r2SCAN+rVV10 gives TlPbNpCl6 (space group P-31c, trigonal) an absolute local spin moment on Np including SOC of 3.56 μ_B and a total m_s (with SOC) of 3.88 μB per formula unit.
r2SCAN+rVV10 with HSE06 band edges gives Fm-3m LiCl(100) on Pnma GeS(100) a valence band discontinuity ΔE_v (positive if higher in the film) of -2.61 eV and a conduction band discontinuity ΔE_c (positive if higher in the film) of 3.60 eV.
r2SCAN+rVV10 gives C20H14CdO10 (space group P-1, triclinic) an elastic stiffness constant C11 of 40.3 GPa, an elastic stiffness constant C12 of 13.8 GPa, an elastic stiffness constant C13 of 21.5 GPa, an elastic stiffness constant C22 of 28.8 GPa, an elastic stiffness constant C23 of 8.1 GPa and an elastic stiffness constant C33 of 68.4 GPa.
r2SCAN+rVV10 with HSE06 band edges predicts that F on Se's site in MgZnSe2 (space group Cm) (site 2a at 0.68 0 0.55) has a spectral width of the emission at T = 300 K (h⁺ capture, initial q = -1) of 0.50 eV.
r2SCAN+U gives Ca2NiRuO6 (space group C2/m, monoclinic) (remark: has imaginary modes) a largest imaginary phonon frequency of -120 cm-1.
r2SCAN+SOC predicts that Ta2Ag2C (space group R-3m, rhombohedral) has a DOS within ~0.2 eV of E_F of 0.469 states/eV per atom.
r2SCAN+rVV10 with HSE06 band edges gives ZnGa2O4(100) contacted by NbRh3(100) (remark: this method failed a lab check: a barrier's change between two metals on one substrate) a φ_Bn of 0.70 eV and a φ_Bp of 3.72 eV.
r2SCAN+rVV10 predicts that In7Se2S7 (space group C2/m) has an energy above the convex hull of competing phases of 56 meV atom⁻¹ and an electronic DOS g(E_F) of 0.21 per eV per atom.
HSE06 with spin–orbit coupling predicts that valence-band holes in K3HSe2O8 (space group C2/c, monoclinic) has a largest ratio of power factor to scattering time at 300 K of 6.6 ×10¹⁰ W/(m K² s) and a largest ratio of power factor to scattering time at 600 K of 8.3 ×10¹⁰ W/(m K² s).
r²SCAN predicts that NiCo8S8 (space group Fm-3m, cubic) has a formation energy from the elements of -0.42 eV atom⁻¹.
r²SCAN gives Cs3HgF6 (space group P21/c) a magnetic moment per atom of 0.00 μ_B/atom.
r²SCAN gives ordered Ba0.5Sr0.5ZnGa (space group P-3m1, trigonal) a magnetic moment per atom of 0.00 μ_B/atom.
r²SCAN predicts that Ni6Sb2P (space group P-62m) has a cell volume per atom of 13.4 Å³/atom.
PET-OMat-S+D3(BJ) (machine-learned potential) gives I_Te⁰ (next to 1 Cr and 2 Te) in CrTe2I (space group C2/m, monoclinic) (24-atom cell, from the pure elements) an E_f of 0.03 eV.
r2SCAN+U gives SmMnO3 (space group Pnma, orthorhombic) (at 600 K) a lattice thermal conductivity (κ_l) along [100] of 2.9 W/m-K, a lattice thermal conductivity along the b axis of 4.0 W/m-K and a κ_L along c of 3.2 W/m-K.
r2SCAN with spin–orbit coupling gives HgBeTe2 (space group I-42d, tetragonal) a S_undoped(600 K) with DOS scattering of 242 uV/K and a S_undoped(900 K) with DOS scattering of 170 uV/K.
r²SCAN gives Ba4Sn3O10 (space group Cmce, orthorhombic) a c-axis electron effective mass of 0.37 m_e, an electron effective mass m_e* along the a direction of 0.40 m_e and an electron m* (∥ b) of 0.46 m_e.
r²SCAN predicts that BaVN2 (space group Cmce, orthorhombic) (at 600 K) has a median heat-carrier speed in the most thermally conductive direction of 2.1 km/s and a median lifetime of phonons carrying heat along the best-conducting direction of 2.1 ps.
r2SCAN with spin–orbit coupling gives conduction electrons in NaAlF4 (space group Cmcm, orthorhombic) a Seebeck coefficient S at T = 600 K and doping concentration 1e+18 cm⁻³ of -513 uV/K, a Seebeck coefficient S at T = 600 K and doping concentration 1e+19 cm⁻³ of -317 uV/K and a Seebeck coefficient S at T = 600 K and doping concentration 1e+20 cm⁻³ of -138 uV/K.
BEEF-vdW gives LaRhO3 (space group Pnma) a formation energy from the elements of -2.15 eV atom⁻¹.
B1WC predicts that Ba2TcH7 (space group Cm, monoclinic) (+4.5% shear strain between [001] and [010]) has a calculated bandgap energy of 2.68 eV.
r²SCAN gives Ta4AlB (space group P4/mcc, tetragonal) an unscreened intraband plasma energy of 3.76 eV, a minimum Drude plasma frequency over polarization directions of 3.00 eV, a lowest plasmon energy of 21.20 eV, a percentage of solar radiation absorbed by an opaque slab of 45 %, a luminous transmittance of a 10 nm thick film of 17 % and a hyperbolic bandwidth of 0.00 eV.
r2SCAN+rVV10 predicts that Cs2PuO2Br4 (space group C2/m, monoclinic) has a volume magnetization μ_0M of 0.081 T.
r²SCAN gives TaRh6Pt2 (space group C2/m, monoclinic) a formation energy from the elements of -0.31 eV atom⁻¹.
r²SCAN predicts that Hf3Ga2Al4 (space group C2/m, monoclinic) has a plasma frequency of 2.91 eV, an rms Fermi velocity ⟨v_F²⟩^(1/2) of 4.90 ×10⁵ m/s, a ρλ of 30.3 ×10⁻¹⁶ Ω m², a lowest Drude plasma frequency of 2.65 eV, a largest principal plasma frequency of 3.27 eV and a ρλ product along the best axis of 24.2 ×10⁻¹⁶ Ω m².
PBEsol gives CsTlTaCl6 (space group P3m1) (-3% biaxial strain in the (0001) plane) a calculated bandgap energy of 0.00 eV.
r²SCAN predicts that La2Ir2In (space group C2/c) has a Re ε_r at 633 nm wavelength of 2.0 and an absorptive part ε_2 of the complex permittivity for 633 nm light of 19.
HSE12 predicts that a sheet of InGeTe3 (space group P-31m) (2 layers) (remark: doubtful) has a hole eff. mass (directional harmonic avg.) of 0.262 m_e.
rVV10 predicts that a neutral W-on-Se antisite (site 1 of 2) in NbW4S8Se2 (space group Cm) (30-atom cell, from the pure elements) has an E_f of 4.80 eV.
r²SCAN gives Ba3ZnSb2O9 (space group P-3m1) an elastic stiffness constant C11 of 259 GPa, an elastic stiffness constant C12 of 85.1 GPa, an elastic stiffness constant C13 of 72.8 GPa, an elastic stiffness constant C33 of 278 GPa, an elastic stiffness constant C44 of 64.8 GPa and an elastic stiffness constant C14 of 20.7 GPa.
HSE06+BSE gives double perovskite Sr2AlTaO6 (+2.4% uniaxial strain along [001], other dimensions held) an exciton binding energy (lowest direct state) of 0.672 eV and a BSE refractive index at 589 nm of 2.115.
r2SCAN+rVV10 with HSE06 band edges gives F_Se in CaCdSn2Se4 (space group P2/m, monoclinic) (site 2n at 0.25 0.5 0.24, in the growth that favours it most) a defect formation energy ΔH_D,q (q = +1, E_F = E_V) of 0.58 eV, a defect formation energy ΔH_D,q (q = 0, E_F = E_V) of 0.85 eV and a defect formation energy ΔH_D,q (q = -1, E_F = E_V) of 1.72 eV.